Q: What does r²SCAN+rVV10 give for a pair of Se_Zr and Zr_Se antisite defects in CdI2-type zirconium diselenide (charge: 0) (remark: ends as another defect, in which an exchanged atom lies far from the site that it was given)?
A: The antisite pair formation energy (nearby sites) is 7.99 eV.

Q: What does r²SCAN with spin–orbit coupling give for holes in HfCu2P2 [P-3m1] (remark: The undoped crystal's own electrons and holes change the coefficient by 10 μV/K or more up to 10²¹ per cm³ at 300 K, up to 10²¹ at 600 K and up to 10²¹ at 900 K, and the second set's often at heavier doping and lower temperature too. Those values, of which some even have their sign reversed, hang on the overlap, and on giving electrons and holes the same relaxation time. r2SCAN can close a real gap)?
A: The Seebeck coefficient S at T = 300 K and doping concentration 1e+18 cm⁻³ is -3 μV K⁻¹, the Seebeck coefficient S at T = 300 K and doping concentration 1e+19 cm⁻³ is -3 μV K⁻¹, the Seebeck coefficient S at T = 300 K and doping concentration 1e+20 cm⁻³ is -3 μV K⁻¹ and the Seebeck coefficient S at T = 300 K and doping concentration 1e+21 cm⁻³ is 4 μV K⁻¹.

Task: estimate the r²SCAN+rVV10 result for TiIrCu [#107].
Answer: formation energy -0.54 eV/atom

Task: estimate the DFT-HSE06 result for hexagonal tungsten(VI) oxide [#191] (+3.38% shear strain between [1-100] and [0001]).
Answer: computed E_gap 1.70 eV
When WO3 (hexagonal, P6/mmm) is measured, the optical gap is 3.17 eV (nanostructure, hydrothermal nanosheet film grown with 20% ethanol, UV-Vis Tauc plot).

Q: What does BEEF-vdW give for a neutral Ga vacancy (VGa) in HfGaS [#129] (24-atom cell)?
A: The electronic DOS in a window of about ±0.4 eV centered on the Fermi energy is 0.340 states/eV per atom.

Task: estimate the DFT-r2SCAN result for a Hf–Mg defect pair (HfSi–MgSi) in β-silicon nitride [#176] (remark: the host may rearrange around Hf_Si–Mg_Si(+1)).
Answer: (+/0) thermodynamic transition level above the valence band edge -0.09 eV

Q: What does DFT-r2SCAN give for Rb2NaAu2 [#15]?
A: The magnetic moment is 0.00 μB/atom.

Task: estimate the r²SCAN+rVV10 result for Fm-3m NiSi2(110) on P21/m Bi2In4S9(100) (remark: this method failed a lab check: work of separation).
Answer: work of interfacial separation 0.48 J m-2

Task: estimate the DFT-r2SCAN result for EuOs2P2 [#139].
Answer: mean energy of the filled phosphorus 3p states measured from the Fermi level -5.33 eV

Task: estimate the DFT-r2SCAN result for pyrite-type nickel diselenide.
Answer: energy above the hull (EAH) 0.0 meV atom⁻¹, cohesive energy (E_coh) 3.56 eV/atom and density 6.55 g/cm3
In experiments on NiSe2 (Pa-3), the density is 6.792 g/cm³ (pyrite, powder, X-ray).

Q: What does HSE06 with spin–orbit coupling give for electrons as charge carriers in Bi2Cu2O2TeS [#99]?
A: The Seebeck coefficient S at T = 300 K and doping concentration 1e+18 cm⁻³ is -374 μV K⁻¹, the Seebeck coefficient S at T = 300 K and doping concentration 1e+19 cm⁻³ is -209 μV K⁻¹ and the Seebeck coefficient S at T = 300 K and doping concentration 1e+20 cm⁻³ is -72 μV K⁻¹.

Task: estimate the DFT-HSE06 result for α-lanthanum disulfide.
Answer: computed E_gap 1.33 eV

Task: estimate the DFT-r2SCAN result for Mg6Ag5Al [#71].
Answer: C11 128 GPa, C12 64.0 GPa, C13 14.5 GPa, C22 78.3 GPa, C23 61.3 GPa and C33 128 GPa

Q: What does HISS give for PdAu3Al [#12]?
A: The computed E_gap is 0.00 eV.

Q: What does r²SCAN+rVV10 give for Ba4TiP4 [#137]?
A: The electron effective mass m* is 0.70 m₀.

Q: What does DFT-r2SCAN give for CrNiRu [#11]?
A: The computed E_gap is 0.00 eV.

Q: What does DFT-r2SCAN give for the (11-20) surface of CaAgBi [P63mc]?
A: The work function φ is 3.85 eV.

Task: estimate the DFT-r2SCAN result for LuY2Au6 [I4/mmm].
Answer: rms Fermi velocity 7.25 10⁵ m/s, unscreened plasma frequency along a 4.70 eV, ħω_p,b 4.70 eV and intraband plasma frequency for c-axis polarisation 4.84 eV

Q: What does r²SCAN+U give for Ac5W2O12 [#1]?
A: The energy above the hull (EAH) is 33 meV atom⁻¹ and the density is 8.71 g/cm3.

Task: estimate the DFT-r2SCAN result for Na2HPO4 [P21/c].
Answer: electron effective mass m* 0.51 m₀

Q: What does DFT-r2SCAN give for TiRhAu4 [#8]?
A: The C46 is -17.4 GPa.

Q: What does DFT-PBEsol give for a neutral P vacancy (VP) in Sr2CuP2O8 [#12] (26-atom cell) (remark: not the ground state; doubtful)?
A: The total spin magnetic moment of the cell is 1 μ_B and the maximum site-projected spin moment is 0.660 μ_B.

Q: What does r²SCAN+rVV10 give for ThOSe(001) on GaAs(100)?
A: The work of interfacial separation is 0.794 J m-2, the shortest interatomic distance across the interface is 2.69 Å and the interfacial dipole is 0.0700 eV.

Task: estimate the r²SCAN+rVV10 result for Zr3TaTe8 [#166].
Answer: wavelength of the reflectance dip 510 nm and R at the reflectance dip 23 %